We ran DFT-r2SCAN on Au4SnSb in P1 and found that its N_5d(E_F) of Au in states/(eV·Au atom) is 0.10, its N_5s(E_F) of Sn in states/(eV·Sn atom) is 0.075, its N_5p(E_F) of Sn in states/(eV·Sn atom) is 0.56, its N_5s(E_F) of Sb in states/(eV·Sb atom) is 0.040 and its N_5p(E_F) of Sb in states/(eV·Sb atom) is 0.54.

When monoclinic Sr4CdPbP2As2 in Pm, monoclinic is calculated with DFT-PBEsol, the lowest optical-branch frequency at the BZ center (negative for an imaginary mode) is 37.87 cm^-1.

When monoclinic CuNiGe3O8 in Cm, monoclinic (-1.5% isotropic strain within the (100) plane) is calculated with DFT-PBEsol, the maximum local spin moment is 1.568 μB and the mean biaxial stress (tension positive) is -6.290 GPa.

We ran N12 on monoclinic Cd2Hg4S3Se3 in Cm, monoclinic (-1.6% isotropic strain within the (100) plane) and found that its E_strain is 2.212 meV per atom and its mean biaxial stress (tension positive) is -0.750 GPa.

We ran DFT-r2SCAN on monoclinic SrNF in C2/m, monoclinic and found that its second-order elastic constant C11 is 112 GPa, its second-order elastic constant C12 is 48.6 GPa, its second-order elastic constant C13 is 49.7 GPa, its second-order elastic constant C22 is 114 GPa, its second-order elastic constant C23 is 44.7 GPa and its second-order elastic constant C33 is 118 GPa.

When electrons in Cd3ZnTe4 in I-42m is calculated with HSE06 with spin–orbit coupling, the maximum PF/τ at 300 K is 1.3 ×10¹⁰ W/(m K² s), the maximum PF/τ at 600 K is 3.4 ×10¹⁰ W/(m K² s) and the maximum PF/τ at 900 K is 6.2 ×10¹⁰ W/(m K² s).

We ran TPSS on a two-dimensional crystal of In2AlGaS3Se (remark: doubtful) and found that its orientationally averaged effective hole mass (harmonic average) is 3.279 mₑ.

We ran revTPSS on BaTiSi3O9 in P-6c2 and found that its shear modulus of a randomly oriented polycrystal is 57.9 GPa, its isotropic Young's modulus is 148 GPa, its polycrystalline Poisson's ratio ν is 0.280, its elastic stiffness c11 is 182 GPa, its elastic stiffness c12 is 63.5 GPa and its elastic stiffness c13 is 78.7 GPa.

We ran r²SCAN+rVV10 on monoclinic Ag2Hg2I3 in C2/m, monoclinic and found that its interband part of Im ε(ω) at a photon energy of 3 eV is 3.3 and its interband part of Im ε(ω) at a photon energy of 5 eV is 4.8.

We ran DFT-HSE06 on tetragonal TiNi2Zn in P4/mmm, tetragonal and found that its elastic stiffness c13 is 138.2 GPa, its elastic stiffness c33 is 159.5 GPa, its elastic stiffness c44 is 70.71 GPa, its ν_H is 0.361, its longitudinal sound velocity v_l (polycrystalline) is 5.341 km s⁻¹ and its transverse sound velocity v_t of the polycrystalline aggregate is 2.493 km s⁻¹.

We ran r²SCAN+DMFT at 600 K with a fixed double counting on β-MnNi (double counting: fixed, kelvin: 600) and found that its relative DMFT spectral weight of the magnetic ions at the poorer gap edge (taken as 0 for no gap or a gap set by a wide band) is 0.00 %.

When monoclinic Ba4Ir3O10 in P21/c, monoclinic is calculated with DFT-r2SCAN, the N_5d(E_F) of Ba in states/(eV·Ba atom) is 0.037, the N_5d(E_F) of Ir in states/(eV·Ir atom) is 0.72 and the N_2p(E_F) of O in states/(eV·O atom) is 0.17.

When Ta4MoSi3 in Cmmm (at 2 GPa) is calculated with r²SCAN-L, the electronic DOS in a window of about ±0.2 eV centered on the Fermi energy is 0.563 states/eV per atom.

When W(110) on In2O3(01−12) (corundum structure) is calculated with r²SCAN+rVV10 with HSE06 band edges (remark: the interface didn't stay intact), the n-type Schottky barrier is -0.71 eV.

We ran DFT-r2SCAN on tetragonal Ti2VNiIr2Al2 in P-4m2, tetragonal and found that its second-order elastic constant C11 is 361 GPa, its second-order elastic constant C12 is 81.7 GPa, its second-order elastic constant C13 is 154 GPa, its second-order elastic constant C33 is 289 GPa, its second-order elastic constant C44 is 141 GPa and its second-order elastic constant C66 is 71.5 GPa.

We ran r²SCAN with HSE06 band edges on Nd incorporated on the Zn sublattice in cubic Zn4P6N12S in I-43m, cubic (μ_i fixed by the host's decomposition phases) and found that its E_f(q = +1, E_F = E_VBM) is -1.56 eV, its E_f(q = 0, E_F = E_VBM) is 3.06 eV, its E_f(q = -1, E_F = E_VBM) is 8.19 eV, its E_f(q = -2, E_F = E_VBM) is 13.56 eV and its E_f(q = -3, E_F = E_VBM) is 19.08 eV.

When trigonal Fe3Al2Ge in P-3m1, trigonal is calculated with DFT-r2SCAN (remark: doubtful), the lowest optical-branch frequency at the BZ center (negative for an imaginary mode) is -124.1 cm^-1.

When Cs2RbAlH6 in Fm-3m is calculated with DFT-r2SCAN, the Bader volume averaged over Cs sites is 36.3 Å³, the Bader volume averaged over Rb sites is 26.2 Å³, the Bader volume averaged over Al sites is 4.8 Å³ and the Bader volume averaged over H sites is 13.0 Å³.

We ran r²SCAN+rVV10 on monoclinic Sr2ScHfAs4 in P2/m, monoclinic and found that its N_4d(E_F) of Sr in states/(eV·Sr atom) is 0.16, its N_3d(E_F) of Sc in states/(eV·Sc atom) is 0.15, its N_5d(E_F) of Hf in states/(eV·Hf atom) is 0.14, its N_4s(E_F) of As in states/(eV·As atom) is 0.005 and its N_4p(E_F) of As in states/(eV·As atom) is 0.44.

We ran DFT-r2SCAN on tetragonal TiMn2Ga4 in I4/mmm, tetragonal and found that its slope of ln(magnetic moment) vs. ln(volume) is 1.86 and its bulk modulus −V(∂P/∂V) is 87.2 GPa.

When monoclinic PdAg2Zn4 in P2/m, monoclinic is calculated with DFT-r2SCAN, the interband part of Im ε(ω) at a photon energy of 3 eV is 8.2 and the interband part of Im ε(ω) at a photon energy of 5 eV is 4.2.

When the cubic Sr3Ta4O12(310) surface in Im-3, cubic (terminated by a half layer of O, with SrTa2O2 beneath and, on the other side, terminated by a half layer of O, with 2 O and Sr2Ta2O2 beneath) is calculated with DFT-r2SCAN, the mean surface excess energy per unit area is 1.34 J/m^2 and the average tensile surface stress (τ_11 + τ_22)/2 is 1.9 N/m.

We ran DFT-r2SCAN on tetragonal Ru2VGe in P4/mmm, tetragonal and found that its mean atomic volume is 13 Å3/atom.

We ran DFT-r2SCAN on Ca2HfO4 in Pbam (at 600 K) and found that its median free path ℓ of the phonons that carry heat is 10 nm, its median group velocity v_g of the heat carriers is 3.2 km s⁻¹ and its median τ of heat-carrying phonons is 3.5 ps.

When electron carriers in monoclinic NaGeTaO5 in C2/c, monoclinic is calculated with r²SCAN with spin–orbit coupling, the maximum PF/τ at 300 K is 4.6 ×10¹⁰ W/(m K² s), the maximum PF/τ at 600 K is 14 ×10¹⁰ W/(m K² s) and the maximum PF/τ at 900 K is 26 ×10¹⁰ W/(m K² s).

We ran DFT-r2SCAN on monoclinic ZnTiAs2O6 in Cm, monoclinic and found that its EFG V_zz (Zn) is 6.99 ×10²¹ V/m², its electric field gradient asymmetry η at the zinc nucleus is 0.24, its Zn quadrupolar coupling magnitude is 20.6 MHz, its highest Zn NQR frequency is 6.11 MHz, its EFG V_zz (Ti) is 4.66 ×10²¹ V/m² and its electric field gradient asymmetry η at the titanium nucleus is 0.72.

When tetragonal ordered TiIn0.75Al0.25 in P4/mmm, tetragonal is calculated with DFT-r2SCAN, the bulk modulus is 102 GPa.

We ran LDA (VWN) on tetragonal MgSc2Ir in P4/mmm, tetragonal and found that its electronic DOS in a window of about ±0.2 eV centered on the Fermi energy is 0.653 states/eV per atom and its avg. Fermi velocity v_F is 3.737 10⁵ m/s.

We ran DFT-PBEsol on monoclinic Ba2C2Br in C2/c, monoclinic and found that its mean atomic volume is 27 Å3/atom.

We ran DFT-r2SCAN on orthorhombic Li6H4O in Cmcm, orthorhombic and found that its NN Li–O separation is 1.86 Å and its NN Li–H separation is 1.87 Å.

We ran DFT-r2SCAN on orthorhombic Ca2Ir3Ge4 in Cmce, orthorhombic and found that its R at λ = 450 nm is 44 %, its R at λ = 550 nm is 49 %, its R at λ = 633 nm is 50 % and its R at λ = 650 nm is 50 %.

When SrS3 in Aea2 is calculated with DFT-r2SCAN (remark: signs depend on the cell's orientation), the SHG tensor component d31 is -25.5 pm/V, the SHG tensor component d33 is -13.3 pm/V and the SHG tensor component d32 is 11.6 pm/V.